Within r2SCAN, intermetallic ScIn (space group P4/mmm) is found to have an atomic volume of 22.3 Å^3/atom.